DFT results

rigid-ion Morse (force field) run on baria (P63/mmc) finished: volume of the unit cell = 103.5 Å³, number of atoms in the cell = 4
PET-OMat-S (machine-learned potential) run on brookite titanium(IV) oxide (Pbca) finished: volume of the unit cell = 264.7 Å³, number of formula units Z = 8
r2SCAN+rVV10 run on CoBe3 (I4/mmm) finished: volume of the unit cell (Z = 2) = 66.32 Å³
DFT-PBE run on AsIn2P (P-4m2) finished: volume of the unit cell = 112.0 Å³, number of formula units Z = 1
rev-vdW-DF2 run on MoS2Te2W (Pm) finished: volume of the unit cell = 127.9 Å³, number of formula units Z = 1
r2SCAN+D3(BJ) run on W2Nb2SSe7 (P3m1) finished: volume of the unit cell = 250.8 Å³, number of formula units Z = 1, volume per atom = 20.90 Å³
DFT-r2SCAN run on MoO5Tl4 (Cc) finished: volume of the unit cell = 938.8 Å³, number of atoms in the cell = 40
DFT-HSE06 run on Ca3GaN3 (P4/mmm) finished: volume of the unit cell (7 atoms) = 115.1 Å³
DFT-r2SCAN run on Ge3Sb3Sc10 (P-62m) finished: volume of the unit cell = 343.8 Å³, number of formula units Z = 1
DFT-r2SCAN run on ordered ZnSe0.5S0.5 (P-4m2) finished: volume of the unit cell (4 atoms) = 84.44 Å³
DFT-HSE06 run on Au2TeY2 (Amm2) finished: volume of the unit cell (10 atoms) = 267.2 Å³
r2SCAN+rVV10 run on K3Mn5Al2TiO16 (P1) finished: volume of the unit cell (27 atoms) = 360.7 Å³
r2SCAN+rVV10 run on Cu2HgGeTeSe3 (Cm) finished: volume of the unit cell = 386.2 Å³, number of atoms in the cell = 16
r2SCAN+rVV10 run on AlK2NaP2 (Ibam) finished: volume of the unit cell = 594.0 Å³, number of formula units Z = 4, volume per atom = 24.75 Å³
PET-MAD-S 1.6 (machine-learned potential) run on As3BIn4Sb2 (Cm) finished: volume of the unit cell (20 atoms) = 542.6 Å³
DFT-PBEsol run on YLuO3 (R-3) finished: volume of the unit cell (hexagonal axes, 30 atoms) = 415.3 Å³
DFT-r2SCAN run on Ca3O12Sc2Zr3 (Ia-3d) finished: volume of the unit cell = 2224 Å³, number of formula units Z = 8, volume per atom = 13.90 Å³
HISS run on Ni2Rh3 (C2/m) finished: volume of the unit cell (Z = 2) = 122.8 Å³
SevenNet-l3i5 (machine-learned potential) run on rocksalt lanthanum monoantimonide (Fm-3m) finished: volume of the unit cell (8 atoms) = 280.5 Å³
HSE06+D3 run on CTe2 (Pnma) finished: volume of the unit cell = 456.5 Å³, number of atoms in the cell = 12
MACE-MPA-0 (machine-learned potential) run on PtSiTa (P21/m) finished: volume of the unit cell (6 atoms) = 94.29 Å³, volume per atom = 15.71 Å³
r2SCAN+rVV10 run on InNaS2 (R-3m) finished: volume of the unit cell (hexagonal axes) = 247.0 Å³, number of atoms in the cell = 12
PET-MAD-S 1.6+D3(BJ) (machine-learned potential) run on Mg3S2Se (Cc) finished: volume of the unit cell = 563.4 Å³, number of atoms in the cell = 24
DFT-r2SCAN run on Al2Co (Fm-3m) finished: volume of the unit cell = 176.9 Å³, number of atoms in the cell = 12